| crystal | space group | system | theory | electron work function [eV] |
|---|---|---|---|---|
| Zr5Sb3 | No. 62 | (100) surface, Zr-terminated, with Zr, 2 Sb, 2 Zr, Sb and 2 Zr beneath | DFT-r2SCAN | 2.98 |
| SnAsTe3 | - | free-standing 2D crystal | DFT-r2SCAN | 4.98 |
| BaMgAg2In | No. 119 | (100) surface, 4.5 Å thin film | DFT-PBEsol | 3.00 |
| MoAl5 | No. 167 | (01-12) surface, Al-terminated, with Al and Mo beneath | DFT-r2SCAN | 4.06 |
| B2 FeRh | - | (111) surface, terminated by a half layer of Fe, with Rh beneath | DFT-r2SCAN | 4.11 |
| LaScSi | No. 139 | (001) surface, La-terminated, with Si beneath | DFT-r2SCAN | 2.28 |
| Zr10Si7 | No. 162 | (10-10) surface, terminated by 2 Si, with 2 Zr beneath | DFT-r2SCAN | 4.43 |
| NiCu8Ga6 | No. 148 | (10-11) surface, 11.0 Å thin film | DFT-PBEsol | 4.65 |
| ScZr3N4 | No. 65 | (021) surface | DFT-r2SCAN | 2.02 |
| L12 NbRu3 | Pm-3m | (110) surface, ending in half a plane of Ru over NbRu | DFT-r2SCAN | 4.27 |
| Ga4ON3 | No. 215 | (110) surface | DFT-r2SCAN | 4.66 |
| Ti3Bi | Cmcm | (130) surface | DFT-r2SCAN | 3.63 |